crystal	space group	functional	remark	result
Bi₄CuFe₃Te₄	#6	r2SCAN	not the ground state	net spin moment 0.74 Bohr magnetons per atom
Pb₂SeO₄F₂	#15	r2SCAN	-	formation enthalpy -1.55 eV/atom
AlZn₂AgO₄	#121	PBEsol	-	GH 27.80 GPa; E_Hill 78.21 GPa; elastic stiffness constant C11 176.5 GPa; elastic stiffness constant C12 141.0 GPa; elastic stiffness constant C13 125.0 GPa
Y₃NO₃	#166	PET-OMAD-S (machine-learned potential)	-	bulk modulus B 80 GPa